- LaZnPO in R-3m: DFT-r2SCAN formation energy -2.12 eV/atom
- Ru3Ir5 in I-4m2: DFT-r2SCAN states at the Fermi level per eV per atom of its element (Ru 4d) 1.02, states at the Fermi level per eV per atom of its element (Ir 5d) 0.71
- Sr3P14 in P2_1/c: DFT-r2SCAN formation energy -0.57 eV/atom
- CaCu2O4 in I4_1/a, Y_Ca center, μ_i fixed by the host's decomposition phases: r²SCAN with HSE06 band edges (remark: further charges may be stable) formation energy with Fermi level at valence band top (charge +1) -1.97 eV
- Mn2VO5 in Pnma: r²SCAN+U density 4.06 g/cm³
- Cs2RuBr2Cl4 in I4/mmm: r²SCAN+rVV10 electron effective mass 19.00 m_e
- Li3AlF6 in Pna21, interstitial F, in the growth that favours it most: r²SCAN with HSE06 band edges formation energy with Fermi level at valence band top (charge +1) 0.80 eV, formation energy with Fermi level at valence band top (charge 0) 2.31 eV, formation energy with Fermi level at valence band top (charge -1) 5.25 eV
- K2TiF6 in P6_3mc: DFT-r2SCAN distance to the next conduction band 0.00 eV, hole mass 13 m_e, hole density of states mass 20 m_e, effective density of valence states at 300 K 2.3e+21 per cm³, distance to the next valence band 0.00 eV
- WCrPt6 in P4/mmm: DFT-r2SCAN interband ε2 (3 eV) 25, interband ε2 (5 eV) 7.0
- (H3O)Al(H5O2)F5·2H2O in Pc: r²SCAN+rVV10 energy above hull 0.0 meV/atom, cohesive energy 3.89 eV/atom, density 1.96 g/cm³
- Sc5Te8 in C2/m, (2 0 -1) slab: r²SCAN+rVV10 work function 4.55 eV
- AgZn2InTe4 in I-42m: Boltzmann equation in r²SCAN share of the lattice thermal conductivity that is tunnelling between modes at 300 K by the Boltzmann equation in r2SCAN 2.28 %, ratio of the best direction's lattice thermal conductivity to the worst's at 300 K by the Boltzmann equation in r2SCAN 1.06, lattice thermal conductivity in its worst direction at 300 K by the Boltzmann equation in r2SCAN 3.62 W/(m K), mean width of the phonons, as a share of their frequency, at 300 K by the Boltzmann equation in r2SCAN 1.69 %, mean lattice thermal conductivity at 300 K by the Boltzmann equation in r2SCAN 3.77 W/(m K)
- RbNaIrF6 in P312: DFT-r2SCAN (remark: without LO-TO splitting) highest zone-center phonon 601 cm-1
- Sn0.75W0.13In0.12O2.07 glass: r²SCAN+rVV10 (remark: a learned potential made the glass; this method failed its lab check; its conductivities tend to be low) Allen-Feldman thermal conductivity (100 K) 0.404 W/(m K), Allen-Feldman thermal conductivity (150 K) 0.538 W/(m K), Allen-Feldman thermal conductivity (200 K) 0.630 W/(m K), Allen-Feldman thermal conductivity (250 K) 0.695 W/(m K), Allen-Feldman thermal conductivity (400 K) 0.798 W/(m K), Allen-Feldman thermal conductivity (500 K) 0.830 W/(m K)
- TiCrAlC in P6_3mc: DFT-r2SCAN nearest neighbours (Cr–C) 1.99 Å, nearest neighbours (Ti–C) 2.09 Å, nearest neighbours (Cr–Al) 2.70 Å
- eta-AuSn4 in Ccce, +3% uniaxial strain parallel to [010]: DFT-r2SCAN (remark: doubtful) energy relative to the unstrained cell 3.987 meV/atom
- TiVNi in P4/nmm: DFT-r2SCAN (remark: The state that began with all its spins parallel has lost its moments, and lies 4.8 meV per spin above this order in r2SCAN, which is far less than parallel spins do in the model. So its spins don't follow the model, and none of these values can be relied on) mean spins with what they induce (V) 0.67 μB
- BaSrBi in F-43m: r²SCAN+rVV10 nearest neighbours (Ba–Bi) 3.52 Å, nearest neighbours (Sr–Bi) 3.52 Å
- BiGaS3 in Pcca: r²SCAN+rVV10 formation energy -0.54 eV/atom
- CuPdSbS3 in P212121, (001) surface: r²SCAN+rVV10 surface ionization energy 5.34 eV
- BaNiAu11 in C2/m: DFT-r2SCAN magnetic moment 0.00 μB/atom
- TiPd in P4/mmm: DFT-r2SCAN resistivity times mean free path along worst axis 8.85 ×10⁻¹⁶ Ω m²
- MgTi3N4 in R-3m: DFT-r2SCAN bulk modulus 252 GPa
- SrPb2PuO6 in C2/m: r²SCAN shifted to the HSE06 gap refractive index at long wavelengths 2.15, electronic permittivity 4.61, refractive index at 589 nm 2.23, birefringence at long wavelengths 0.128, birefringence at 589 nm 0.137, Abbe number 15